Calculated properties

LiRh3 [Imm2]
functional: PBEsol
temperature coefficient of the phonon-limited resistivity at 300 K: 0.37 % per K